Calculated properties

orthorhombic Ag2CdSnTe2Se2 in #42 was studied in HSE06+SOC, where its intrinsic thermopower at room temperature with a scattering rate proportional to the density of states equals -582 μV/K, its intrinsic thermopower at 600 K with a scattering rate proportional to the density of states equals -294 μV/K and its intrinsic thermopower at 900 K with a scattering rate proportional to the density of states equals -195 μV/K.

The (001) surface of CuGa3As2Se2 in P-4m2 was studied in r2SCAN, where its valence band maximum below the vacuum level equals 5.79 eV.

PtAgCu3 in R3m (on the lattice of NiAgCu3) was studied in EAM (force field) (remark: without LO-TO splitting), where its top zone-centre optical mode equals 271 cm⁻¹.

Within HSE06, tetragonal ScB3N4 in #115 is found to have a cell volume per atom of 7.5 A^3/atom.

trigonal BiHfTaO6 in #163 was studied in r2SCAN, where its distance to the convex hull equals 70 meV atom⁻¹, its cohesive energy E_c equals 6.55 eV atom⁻¹, its mass density equals 8.93 g cm⁻³ and its formation energy per atom including spin-orbit coupling equals -2.751 eV atom⁻¹.

MnRuRhGa in F-43m was studied in r2SCAN, where its distance between the nearest manganese and rhodium atoms equals 2.60 Å and its distance between the nearest ruthenium and gallium atoms equals 2.60 Å.

Within r2SCAN, γ-uranium trioxide in #141 is found to have a magnetic moment of 0.00 Bohr magnetons per atom.

Within r2SCAN, tetragonal CdHgS2 in #115 is found to have a cell volume per atom of 25.8 A^3/atom.

Within r2SCAN+rVV10, SrCN2(01-12) (R-3m) with a NbAs2(001) (C2/m) overlayer, fit 4 (remark: this method failed a lab check: work of separation) is found to have a work of separation of 0.893 J/m2.

a (21-31)-oriented h-zirconium ruthenium phosphide surface in #189 was studied in r2SCAN, where its γ_surf equals 2.02 J/m2.

Within r2SCAN, tetragonal RhCu4Al5 in #123 is found to have a heat of formation of -0.39 eV atom⁻¹.

a (10-11)-oriented hexagonal HfReSi surface in #189 was studied in r2SCAN, where its γ_surf equals 3.02 J/m2.